DFT results

r2SCAN gives Al1 Cu1 Ni2 (space group P4/mmm) a temperature coefficient of resistance (TCR) at 300 K of 0.37 % per K, a 77 K resistivity of 1.2 micro-ohm cm, a 8 nm wire resistivity at 300 K along the best of three axes of 21 micro-ohm cm, a current-weighted carrier mean free path ℓ (300 K) of 22 nm, a Drude lifetime τ_D at T = 300 K of 34 fs and an electronic thermal conductivity LσT at 300 K (Wiedemann–Franz) of 84 W/m-K.

r2SCAN gives F4 Ir1 (space group Fdd2) a magnetisation μ_0M of 0.18 T.

r2SCAN+rVV10 gives SbSiTe3 (space group R-3) (at 300 K) a median mean free path of heat carriers of 34 nm, a median v_g (heat carriers) of 1.6 km/s and a median relaxation time τ of the heat carriers of 20 ps.

vdW-DF-cx gives a Re_Ge center in Ge1 S2 (space group P4_2/nmc) (1 out of 8) (remark: doubtful) a substitution energy of 1.07 eV.

r2SCAN with HSE06 band edges gives GdSi2 on a Ge (110) substrate (remark: 4f levels left out) an electron barrier height of 0.439 eV and a hole barrier height of 0.214 eV.

r2SCAN gives KLuGeS4 (space group P21) a r²SCAN energy gap without spin-orbit interaction of 2.87 eV.

r2SCAN predicts that EuNiGe3 (space group I4mm) has a main component V_zz of the EFG tensor at Eu of 1.13 ×10²¹ V/m², a Eu quadrupolar asymmetry parameter η_Q of 0.00, an absolute value of eQV_zz/h at the europium nucleus of 24.6 MHz, a frequency of the uppermost Eu NQR line of 7.39 MHz, a main component V_zz of the EFG tensor at Ni of -1.69 ×10²¹ V/m² and a Ni quadrupolar asymmetry parameter η_Q of 0.00.

r2SCAN+rVV10 with HSE06 band edges predicts that a V_Sb center in rhombohedral SbI3 (remark: further charges may be stable) has a transition level (+/2-) above E_v of 0.52 eV, a transition level (+/2-) below E_c of 2.09 eV, a triple acceptor level (2-/3-) above E_v of 0.82 eV and a triple acceptor level (2-/3-) below E_c of 1.80 eV.